We ran r2SCAN meta-GGA on VRuRhAl in F-43m and found that its energy above the convex hull is 58 meV atom⁻¹, its cohesion energy is 5.71 eV/atom, its DOS at EF is 0.93 per eV per atom, its band value of the electronic specific heat coefficient is 8.72 mJ/(mol K²) and its D_calc is 8.75 g/cc.

We ran PBEsol+DMFT on Fe2CuSi in Fm-3m, cubic and found that its electronic specific heat coefficient is 28.592 mJ/(mol K²).

When LaAgZn2 in F-43m is calculated with r2SCAN meta-GGA, the energy above the convex hull is 124 meV atom⁻¹, the cohesion energy is 2.66 eV/atom, the DOS at EF is 0.40 per eV per atom, the band value of the electronic specific heat coefficient is 3.72 mJ/(mol K²) and the D_calc is 7.44 g/cc.

When RhCa2 in I4/mmm, tetragonal is calculated with r2SCAN+rVV10, the energy above the convex hull is 40 meV atom⁻¹, the cohesion energy is 3.70 eV/atom, the DOS at EF is 0.49 per eV per atom, the band value of the electronic specific heat coefficient is 3.45 mJ/(mol K²) and the D_calc is 3.83 g/cc.